DFT results

We ran r²SCAN on MnPdCu14 [Amm2, No. 38] and found that its calculated bandgap energy is 0.00 eV.
We ran r2SCAN+rVV10 on Ag3SF6 [Cmc2_1, No. 36] and found that its imaginary part of the dielectric constant due to interband transitions at 3 eV is 1.3 and its imaginary part of the dielectric constant due to interband transitions at 5 eV is 2.1.